LAK gives tetragonal AgLiMnAsTe4 in I-4 (remark: another spin order may be lower) a net moment of 4.02 μB/formula unit.
DFT-PBEsol gives orthorhombic MnB4 in Pnnm (remark: other calculations of this phase find no net moment) a net moment of 0.55 μB/formula unit.